DFT results

- Ag(111) on BeAl2O4(101) (olivine structure): r²SCAN+rVV10 with HSE06 band edges n-SBH 4.92 eV
- Pd2B/AlGaSb2 (001) metal-semiconductor junction: r²SCAN with HSE06 band edges (remark: this method failed its lab check) n-SBH 0.45 eV, p-SBH 0.39 eV